Computed values

With r2SCAN+D3, we obtain for amorphous As34Si11Se35.2Te19.8 (remark: a learned potential made the glass) an energy of formation (E_form) of -0.073 eV per atom.

With r2SCAN+D3, we obtain for germanium-sulfur glass (21 at.% Ge and 79 at.% S) (remark: a learned potential made the glass) an energy of formation (E_form) of -0.144 eV per atom.